Computed values

DFT-HSE06 run on Cd₃HgZn₂Te₆ (cadmium mercury zinc telluride) in P3m1, no. 156, at 1 GPa finished: lowest zone-center optical phonon frequency (negative if imaginary) = 18.29 cm⁻¹
r²SCAN+rVV10 run on P-3m1 SrZn2P2(0001) on Cmm2 V2MoO8(010) finished: W_sep = 0.96 J/m2, d_min (film–substrate) = 2.04 angstrom
r²SCAN+D3(BJ) run on LaTlI (lanthanum thallium iodide), substitutional Sc on the La site in a sheet, 1 in 8 (remark: doubtful: it includes the strain energy of another functional's geometry) finished: substitutional energy = 1.38 eV
r²SCAN+SOC run on orthorhombic strontium orthosilicate, positive charge carriers (holes) finished: max. power factor/τ (T = 300 K) = 13 ×10¹⁰ W/(m K² s)
DFT-r2SCAN run on Ba₂Ag₂CoO₂Se₂ in I4/mmm, no. 139, neutral Ag vacancy defect, Ag-rich (remark: Another defect let the crystal relax to a form that is 6 meV per atom lower, so the crystal is unstable at 0 K) finished: defect formation energy = 0.62 eV
HSE06+SOC run on clinoenstatite (magnesium metasilicate) in P2₁/c, no. 14, electron transport finished: thermoelectric power (TEP) at 300 K with doping of 1e+18 per cubic centimetre = -386 μV K⁻¹, thermoelectric power (TEP) at 300 K with doping of 1e+19 per cubic centimetre = -197 μV K⁻¹, thermoelectric power (TEP) at 300 K with doping of 1e+20 per cubic centimetre = -60 μV K⁻¹
r²SCAN with HSE06 band edges run on ordered ZnSe₀.₈S₀.₂ in R3m, no. 160, substitutional F on the Se site, site 3a at 0 0 0.15, in the growth that favours it most finished: formation energy (E_F = E_g/2) = 1.12 eV
DFT-r2SCAN run on CrTa4NbSi6 in P2/m finished: electronic density of states near the Fermi level (within about 0.4 eV) = 0.512 states/eV per atom, DOS spin polarization near E_F = 2.19 %, arithmetic mean of the Voigt and Reuss shear moduli = 60.43 GPa, E_VRH = 158.8 GPa, largest local magnetic moment (spin contribution) = 2.889 μB, Poisson's ratio ν_H in the Hill approximation = 0.314